## ordered Si0.5Sn0.5 (#156)
DFT (PBEsol) results
conventional cell volume: 538.3 Å³
number of atoms in the cell: 20
volume per atom: 26.91 Å³

## Ti3Ir intermetallic (#225)
r2SCAN-L results
remark: doubtful: the cells may be in different spin or electronic states, so their differences needn't come from the stated change
conventional cell volume (16 atoms): 247.7 Å³
volume per atom: 15.48 Å³

## CdSnO2 (cadmium tin oxide) (#107)
DFT (PBEsol) results
conventional cell volume (8 atoms): 144.0 Å³
volume per atom: 18.00 Å³

## HfZrNb2Si2 (hafnium zirconium niobium silicide) (#107)
DFT-LDA results
conventional cell volume: 205.9 Å³
number of formula units Z: 2

## Ta2VSi2C5 (#156)
DFT (r2SCAN) results
conventional cell volume (10 atoms): 119.7 Å³

## In4Se3S (#156)
PET-MAD-S 1.6+D3(BJ) (machine-learned potential) results
conventional cell volume: 229.0 Å³
number of formula units Z: 1

## TlAcTe2 (R-3m)
r2SCAN+rVV10 results
conventional cell volume (hexagonal axes): 476.5 Å³
number of formula units Z: 3
volume per atom: 39.71 Å³

## Cs2CO3 (#194)
DFT (r2SCAN) results
conventional cell volume: 258.5 Å³
number of formula units Z: 2